Computed values

crystal, symmetry, system, theory, remark, result
LuYO3, C2, -, r²SCAN, signs depend on the cell's orientation, nonlinear optical coefficient d16 -0.20 pm/V; nonlinear optical coefficient d22 0.12 pm/V; nonlinear optical coefficient d23 0.10 pm/V; nonlinear optical coefficient d14 0.00 pm/V
NiMn2O4, Imma, -, HSE06, -, "theoretical smallest direct band-gap energy Eg,dir 1.75 eV"
monoclinic C2F4, "P21/c, No. 14", at 4 GPa, HSE06+D3, -, lattice parameter a 4.243 angstrom; lattice constant c 5.959 angstrom; crystal density 2.634 g/cc; average nearest-neighbor distance 1.313 angstrom; minimum distance from F to its nearest neighbors 1.314 angstrom; maximum first-shell bond length around fluorine 1.315 angstrom
ErIrSi3, I4mm, +0.8% uniaxial strain along [001], PBEsol, -, V/N 16.8 Å³ per atom